{"formula": "intermetallic IrCo2Pt", "sg": "R-3m", "xc": "PET-OMat-S (machine-learned potential)", "cell volume (hexagonal axes, 12 atoms) [Å³]": 159.3}
{"formula": "magnesium palladium arsenide (MgPdAs)", "sg": "P6_3/mmc", "xc": "r2SCAN", "cell volume (6 atoms) [Å³]": 103.9}